r²SCAN predicts that ZnCoAs (space group P4/nmm, No. 129) has a highest spin moment in any atom-centred sphere of 0.90 μB.
r²SCAN predicts that MnYSiN (space group P4/nmm, No. 129) has a highest spin moment in any atom-centred sphere of 2.32 μB.
r²SCAN gives FeAsSe (space group Pmn21, No. 31) a highest spin moment in any atom-centred sphere of 1.16 μB, a splitting between spin-up and spin-down bands averaged over the top 1 eV of filled states of 0.073 eV, an average spin splitting in the lowest 1 eV of unoccupied states of 0.071 eV, a maximum current spin polarization of 9 % and an energy by which the best altermagnetic configuration is favored over the best non-altermagnetic one of 7.3 meV per magnetic atom.
r2SCAN+rVV10 gives β-triniobium octabromide a highest spin moment in any atom-centred sphere of 0.17 μB.
r2SCAN+U gives FeP2TeO8 (space group P-1, No. 2) a highest spin moment in any atom-centred sphere of 3.33 μB.
r²SCAN predicts that LiGaCr4S8 (space group F-43m) has a highest spin moment in any atom-centred sphere of 2.73 μB and an energy by which the best altermagnetic configuration is favored over the best non-altermagnetic one of -33 meV per magnetic atom.
r²SCAN predicts that GaPt5Ni2 (space group Pbam, No. 55) has a highest spin moment in any atom-centred sphere of 1.01 μB and an energy by which the best altermagnetic configuration is favored over the best non-altermagnetic one of -43 meV per magnetic atom.
r²SCAN gives La2AlSi (space group P21/m) a highest spin moment in any atom-centred sphere of 0.17 μB.
r²SCAN gives TiPdTeO6 (space group P-31c, No. 163) a highest spin moment in any atom-centred sphere of 1.35 μB, a splitting between spin-up and spin-down bands averaged over the top 1 eV of filled states of 0.010 eV, an average spin splitting in the lowest 1 eV of unoccupied states of 0.013 eV and an energy by which the best altermagnetic configuration is favored over the best non-altermagnetic one of 6.3 meV per magnetic atom.
r²SCAN gives AlIn5Sc6 (space group Cmmm, No. 65) a highest spin moment in any atom-centred sphere of 0.38 μB.
r2SCAN+U gives Na2MnP2O7 (space group P-1) a highest spin moment in any atom-centred sphere of 4.25 μB.
r²SCAN predicts that Cu2Mn2Sr3As4 (space group P-3m1, No. 164) has a highest spin moment in any atom-centred sphere of 4.06 μB.
r²SCAN gives Rh2EuSi2 (space group I4/mmm, No. 139) a highest spin moment in any atom-centred sphere of 6.70 μB.
r²SCAN predicts that CrMo2B2 (space group P4/mbm, No. 127) has a highest spin moment in any atom-centred sphere of 1.10 μB and an energy by which the best altermagnetic configuration is favored over the best non-altermagnetic one of -16 meV per magnetic atom.
r²SCAN predicts that Sc2FeAl3 (space group P63/mmc) has a highest spin moment in any atom-centred sphere of 2.54 μB and an energy by which the best altermagnetic configuration is favored over the best non-altermagnetic one of -11 meV per magnetic atom.
r²SCAN gives Ni4V3Si4 (space group Immm, No. 71) a highest spin moment in any atom-centred sphere of 1.97 μB.
r²SCAN gives CrYS3 (space group Pnma, No. 62) a highest spin moment in any atom-centred sphere of 2.68 μB and an energy by which the best altermagnetic configuration is favored over the best non-altermagnetic one of -9.1 meV per magnetic atom.
r²SCAN gives NpCr2Na2S6 (space group C2/m, No. 12) a highest spin moment in any atom-centred sphere of 2.91 μB.
r2SCAN+U predicts that Ti4BaO6 (space group Pmm2, No. 25) has a highest spin moment in any atom-centred sphere of 0.67 μB and an energy by which the best altermagnetic configuration is favored over the best non-altermagnetic one of -69 meV per magnetic atom.
r²SCAN gives Mn2LaSi3 (space group Cmcm, No. 63) a highest spin moment in any atom-centred sphere of 2.25 μB and an energy by which the best altermagnetic configuration is favored over the best non-altermagnetic one of -366 meV per magnetic atom.
r²SCAN predicts that Rh2PdRb2S4 (space group Fmmm, No. 69) has a highest spin moment in any atom-centred sphere of 0.67 μB and an energy by which the best altermagnetic configuration is favored over the best non-altermagnetic one of -77 meV per magnetic atom.
r²SCAN predicts that AlAuGdLi (space group F-43m, No. 216) has a highest spin moment in any atom-centred sphere of 7.11 μB.
r2SCAN+U predicts that BiGa2CrO6 (space group C2/c) has a highest spin moment in any atom-centred sphere of 2.45 μB.
r2SCAN+U+rVV10 gives MnRa2Br6 (space group P21/c, No. 14) a highest spin moment in any atom-centred sphere of 4.54 μB, a splitting between spin-up and spin-down bands averaged over the top 1 eV of filled states of 0.010 eV, an average spin splitting in the lowest 1 eV of unoccupied states of 0.009 eV and an energy by which the best altermagnetic configuration is favored over the best non-altermagnetic one of 0.3 meV per magnetic atom.